When the gadolinium hafnium oxide Gd2HfO5 (space group Pnma, No. 62) (at T = 600 K) is calculated with DFT-r2SCAN, the cubic anharmonic force as a percentage of the harmonic force at classical thermal displacements is 21, the four-phonon percentage of the total scattering rate of heat-carrying phonons is 7 and the percentage contribution of tunneling to thermal conductivity is 19.
We ran DFT-r2SCAN on the ytterbium silver oxide YbAgO2 (space group R-3m, No. 166) (at T = 600 K) and found that its lattice component of thermal conductivity (κ_l) is 5.5 W m⁻¹ K⁻¹, its phonon thermal conductivity of the isotopically pure crystal is 5.5 W m⁻¹ K⁻¹, its κ_ph with boundary scattering for 100 nm grains is 4.2 W m⁻¹ K⁻¹, its lattice thermal diffusivity is 2.2 mm²/s, its constant-volume heat capacity is 2.50 MJ/(m³ K) and its anharmonic linewidth/frequency (heat-capacity-weighted, %) is 5.6.
When Rb4HgS3 (space group Cc) is calculated with r2SCAN+rVV10, the 4p-projected electron count per Rb site in the occupied bands is 6.0, the barycentre of the filled part of the Rb 4p band referenced to the valence band edge E_v is -10.57 eV, the 5d-projected electron count per Hg site in the occupied bands is 9.9, the barycentre of the filled part of the Hg 5d band referenced to the valence band edge E_v is -5.99 eV, the 3p-projected electron count per S site in the occupied bands is 5.3 and the barycentre of the filled part of the S 3p band referenced to the valence band edge E_v is -0.71 eV.
When HgZn2O3 (space group Fdd2) is calculated with DFT-r2SCAN (remark: without LO-TO splitting), the ω_max(Γ) is 545 1/cm.
We ran DFT-r2SCAN on a (101)-oriented surface of CaAu2 intermetallic (space group Imma, No. 74) (Ca-terminated, with 2 Au beneath) and found that its work function Φ is 2.62 eV.
We ran the RPA on the volume (on r2SCAN's orbitals) on the lithium beryllium titanium fluoride LiBeTiF7 (space group Cm, No. 8) and found that its RPA atomic volume is 13.17 Å^3/atom.
When the lithium magnesium zinc arsenide Li4Mg3ZnAs4 (space group P-43m, No. 215) is calculated with DFT-PBEsol, the bulk modulus B_0 is 51 GPa.
We ran r2SCAN with HSE06 band edges on fluorine on the oxygen site in tin tantalum oxide SnTaO3 (space group C2, No. 5) (Wyckoff 4c, x = 0.15, y = 0.63, z = 0.34, in the chemical potential limit that most favors the defect) (remark: further charges may be stable; Its formation energy is below zero at every Fermi level, so either the crystal takes up this defect in bulk, or a competing phase that would limit it isn't listed) and found that its formation energy in the +1 charge state with the Fermi level at the valence band maximum is -0.63 eV and its formation energy in the 0 charge state with the Fermi level at the valence band maximum is -0.57 eV.
When the (100) surface of SrNdCuS3 (space group Pnma) (ending in S over Nd and S, from the bulk band edges) is calculated with DFT-r2SCAN (remark: 4f levels left out), the surface ionization potential (IP) is 5.17 eV.
We ran DFT-r2SCAN on La5Sc4Ga4 (space group I4/m) and found that its electronic density of states at the Fermi level N(E_F) is 0.80 per eV per atom.
We ran DFT-r2SCAN on La12Y3Sc (space group P4/mmm) and found that its volume per atom is 36.9 Å^3/atom.
When Sn2Ge3C (space group P3m1, No. 156) is calculated with HISS, the Debye temperature derived from elastic moduli is 354.1 K.
When Co2Ni5Ir intermetallic (space group Immm, No. 71) is calculated with DFT-r2SCAN, the net spin moment is 1.01 μ_B/atom.
We ran DFT-r2SCAN on Ca3Sc2Si3O12 (space group Ia-3d) and found that its bulk modulus B_0 is 144 GPa.
We ran r2SCAN+rVV10 on AuCsPSeS2 (space group C2/m, No. 12) (at T = 300 K) and found that its intragranular κ_lat along the a axis (grain size 100 nm) is 0.76 W m⁻¹ K⁻¹, its lattice thermal conductivity along the b axis within a single 100 nm grain is 0.70 W m⁻¹ K⁻¹ and its c-axis lattice thermal conductivity of a single 100 nm grain is 1.4 W m⁻¹ K⁻¹.
We ran DFT-r2SCAN on the lanthanum yttrium niobium nitride La3Y2NbN6 (space group C2/m, No. 12) and found that its volume-specific absorption cross-section σ_abs/V of a small sphere in H₂O (400–700 nm) is 9.9 μm²/μm³ and its volume-specific absorption cross-section σ_abs/V of a small sphere in H₂O (700–1350 nm) is 23 μm²/μm³.
We ran r2SCAN+rVV10 on YHCl2 (space group P63/mmc, No. 194) and found that its heat of formation is -2.11 eV per atom.
We ran r2SCAN+U on VO2 (vanadium dioxide) (space group I4/m, No. 87) (at T = 600 K) and found that its a-axis lattice thermal conductivity is 4.0 W m⁻¹ K⁻¹, its lattice contribution to the b-axis thermal conductivity is 4.0 W m⁻¹ K⁻¹ and its LTC along the c-axis is 8.9 W m⁻¹ K⁻¹.
We ran DFT (LDA) on the scandium zirconium sulfide ScZrS (space group P4/nmm, No. 129) (remark: doubtful: it includes the strain energy of another functional's geometry) and found that its heat of formation is -1.32 eV per atom.
We ran r2SCAN+rVV10 shifted to the HSE06 gap on the sodium strontium indium chloride NaSr2InCl8 (space group P2/m, No. 10) and found that its refractive index extrapolated to infinite wavelength is 1.68, its ε_inf is 2.83, its n at 589 nm is 1.71, its birefringence in the long-wavelength limit is 0.024, its birefringence value (Δn) at λ = 589 nm is 0.026 and its Abbe coefficient is 40.
We ran DFT-r2SCAN on SrIn4Ga2 intermetallic (space group Cmmm, No. 65) and found that its zz component of the Sr electric-field-gradient tensor in its principal axis system is 1.87 ×10²¹ V/m², its electric field gradient asymmetry η at the strontium nucleus is 0.66, its Sr quadrupolar coupling constant C_Q (absolute value) is 13.8 MHz, its highest ν_NQR(Sr) is 2.22 MHz, its zz component of the Ga electric-field-gradient tensor in its principal axis system is 1.29 ×10²¹ V/m² and its electric field gradient asymmetry η at the gallium nucleus is 0.76.
We ran DFT-HSE06 on the rubidium scandium titanium telluride Rb3Sc2TiTe6 (space group C2/m, No. 12) and found that its calculated band gap is 1.42 eV.
When electrons in HgSbAs (space group R3m) is calculated with r2SCAN + SOC (remark: The undoped crystal's own electrons and holes change the coefficient by 10 μV/K or more up to 10²¹ per cm³ at 300 K, up to 10²¹ at 600 K and up to 10²¹ at 900 K, and the second set's often at heavier doping and lower temperature too. Those values hang on the overlap, and on giving electrons and holes the same relaxation time. r2SCAN can close a real gap. HSE06 gives these bands no gap), the Seebeck coefficient at room temperature and a carrier concentration of 1e+18 cm⁻³ is -19 μV/K, the Seebeck coefficient at room temperature and a carrier concentration of 1e+19 cm⁻³ is -19 μV/K, the Seebeck coefficient at room temperature and a carrier concentration of 1e+20 cm⁻³ is -20 μV/K and the Seebeck coefficient at room temperature and a carrier concentration of 1e+21 cm⁻³ is -22 μV/K.
When Sn2K2Si2O7 (space group P-3m1, No. 164) is calculated with DFT-r2SCAN, the F_vib(50 K) is 71 meV atom⁻¹, the F_vib(100 K) is 69 meV atom⁻¹, the F_vib(200 K) is 57 meV atom⁻¹, the F_vib(298 K) is 38 meV atom⁻¹, the F_vib(600 K) is -56 meV atom⁻¹ and the F_vib(1000 K) is -234 meV atom⁻¹.